Calculated properties

PuTaO4 (P2/c) was studied in DFT (r2SCAN), where its electron density-of-states effective mass equals 17 m₀, its effective DOS Nc (T = 300 K) equals 1.7e+21 cm^-3, its energy distance to the next-lowest conduction band with the same spin orientation equals 0.02 eV, its effective hole mass equals 36 m₀, its valence band DOS mass equals 16 m₀ and its effective density of states for holes at room temperature equals 1.6e+21 cm^-3. schneiderhöhnite (As5Fe4O13) was studied in r²SCAN+U, where its electron density-of-states effective mass equals 10 m₀, its effective DOS Nc (T = 300 K) equals 8.1e+20 cm^-3, its energy distance to the next-lowest conduction band with the same spin orientation equals 0.08 eV, its energy of the opposite-spin conduction band minimum above the CBM equals 0.20 eV, its valence band DOS mass equals 12 m₀ and its effective density of states for holes at room temperature equals 1e+21 cm^-3. Within r²SCAN+rVV10, Cu3K3Se8Ta2 (C2/c, no. 15) is found to have an electron density-of-states effective mass of 4.1 m₀, an effective DOS Nc (T = 300 K) of 2.1e+20 cm^-3, an energy of the next conduction band above the lowest one of 0.00 eV, an effective hole mass of 2.4 m₀, a valence band DOS mass of 4.5 m₀ and an effective density of states for holes at room temperature of 2.4e+20 cm^-3. Within DFT (r2SCAN), IrK2O12Te3 (C2/m, no. 12) is found to have an electron density-of-states effective mass of 14 m₀, an effective DOS Nc (T = 300 K) of 1.3e+21 cm^-3, an energy distance to the next-lowest conduction band with the same spin orientation of 0.66 eV, an effective hole mass of 3.1 m₀, a valence band DOS mass of 4.2 m₀ and an effective density of states for holes at room temperature of 2.1e+20 cm^-3. Within DFT (r2SCAN), Li2Cu2TeO6 (C2/m) is found to have an electron density-of-states effective mass of 21 m₀, an effective DOS Nc (T = 300 K) of 2.5e+21 cm^-3, an energy distance to the next-lowest conduction band with the same spin orientation of 0.01 eV, an effective hole mass of 5.0 m₀, a valence band DOS mass of 8.1 m₀ and an effective density of states for holes at room temperature of 5.8e+20 cm^-3. Within r²SCAN+rVV10, CdInPSe (R3m) is found to have an electron density-of-states effective mass of 0.082 m₀, an effective DOS Nc (T = 300 K) of 5.9e+17 cm^-3, an energy of the next conduction band above the lowest one of 1.26 eV, an effective hole mass of 0.54 m₀, a valence band DOS mass of 1.2 m₀ and an effective density of states for holes at room temperature of 3.5e+19 cm^-3. Br6CeLi2 (P-31m, no. 162) was studied in r²SCAN+rVV10, where its electron density-of-states effective mass equals 43 m₀, its effective DOS Nc (T = 300 K) equals 7e+21 cm^-3, its energy of the next conduction band above the lowest one equals 0.16 eV, its effective hole mass equals 3.0 m₀, its valence band DOS mass equals 5.2 m₀ and its effective density of states for holes at room temperature equals 3e+20 cm^-3. As2CeLiZn (P3m1, no. 156) was studied in DFT (r2SCAN), where its electron density-of-states effective mass equals 1.6 m₀, its effective DOS Nc (T = 300 K) equals 5.2e+19 cm^-3, its energy distance to the next-lowest conduction band with the same spin orientation equals 0.00 eV, its valence band DOS mass equals 22 m₀, its effective density of states for holes at room temperature equals 2.7e+21 cm^-3 and its spacing between the uppermost valence band and the next one of like spin equals 0.00 eV. Within r²SCAN+rVV10, Cl6NaSnTb (P-31c, no. 163) is found to have an electron density-of-states effective mass of 2.6 m₀, an effective DOS Nc (T = 300 K) of 1e+20 cm^-3, an energy of the next conduction band above the lowest one of 0.17 eV, an effective hole mass of 0.75 m₀, a valence band DOS mass of 0.71 m₀ and an effective density of states for holes at room temperature of 1.5e+19 cm^-3. nickel trifluoride (C2, no. 5) was studied in r²SCAN+U, where its electron density-of-states effective mass equals 2.8 m₀, its effective DOS Nc (T = 300 K) equals 1.2e+20 cm^-3, its energy distance to the next-lowest conduction band with the same spin orientation equals 0.42 eV, its energy of the opposite-spin conduction band minimum above the CBM equals 2.08 eV, its effective hole mass equals 2.6 m₀ and its valence band DOS mass equals 2.3 m₀. Within r²SCAN+rVV10, C13H10Cl2N2O (C2/c, no. 15) is found to have an electron density-of-states effective mass of 2.2 m₀, an effective DOS Nc (T = 300 K) of 8.1e+19 cm^-3, an energy of the next conduction band above the lowest one of 0.17 eV, an effective hole mass of 8.5 m₀, a valence band DOS mass of 11 m₀ and an effective density of states for holes at room temperature of 9e+20 cm^-3. tugtupite (AlBeClNa4O12Si4) was studied in DFT (r2SCAN), where its electron density-of-states effective mass equals 0.51 m₀, its effective DOS Nc (T = 300 K) equals 9.2e+18 cm^-3, its energy of the next conduction band above the lowest one equals 3.27 eV, its effective hole mass equals 21 m₀, its valence band DOS mass equals 17 m₀ and its effective density of states for holes at room temperature equals 1.8e+21 cm^-3.